Calculated properties

With r2SCAN+U, we obtain for LaFeSiO₅ [C2/c] a magnetic moment of 0.00 Bohr magnetons per atom.
With r²SCAN, we obtain for Ba₂LaSbO₆ [R-3] a magnetic moment of 0.00 Bohr magnetons per atom.
With HSE, we obtain for KRuO₃ [R-3] a magnetic moment of 0.00 Bohr magnetons per atom.
Calculations on CsGe [C2/c] with r²SCAN yield a magnetic moment of 0.00 Bohr magnetons per atom.
Calculations on Cu₂B₂O₅ [P-1] with r²SCAN yield a magnetic moment of 0.00 Bohr magnetons per atom.
Calculations on CuMn₂GaTe₄ [I-42m] with r2SCAN+rVV10 yield a magnetic moment of 0.00 Bohr magnetons per atom.
Calculations on AgBiSCl₂ [Cmcm] with r2SCAN+D4 yield a magnetic moment of 0.00 Bohr magnetons per atom.
Calculations on Cr3WO6 [R-3] with r2SCAN+U yield a magnetic moment of 1.20 Bohr magnetons per atom.
With r²SCAN, we obtain for La₃Sn₃Ge₂ [Cmcm] a magnetic moment of 0.00 Bohr magnetons per atom.
With r2SCAN+rVV10, we obtain for Pr5Th3S6 [R-3m] (remark: 4f moments left out) a magnetic moment of 0.15 Bohr magnetons per atom.
Calculations on AgFe2GaTe4 [I-42m] with r2SCAN+rVV10 yield a magnetic moment of 0.00 Bohr magnetons per atom.
Calculations on LiPdTl₂ [Fm-3m] with r²SCAN yield a magnetic moment of 0.00 Bohr magnetons per atom.
With r²SCAN, we obtain for Cu₂BeGeSe₄ [I-42m] a magnetic moment of 0.00 Bohr magnetons per atom.
With r2SCAN+rVV10, we obtain for Cs2PdPt2S4 [Cmcm] a magnetic moment of 0.00 Bohr magnetons per atom.
With r2SCAN+U, we obtain for BaLaNiTcO₆ [P1] a magnetic moment of 0.00 Bohr magnetons per atom.
Calculations on CaYCuAs₂ [P6₃mc] with r²SCAN yield a magnetic moment of 0.00 Bohr magnetons per atom.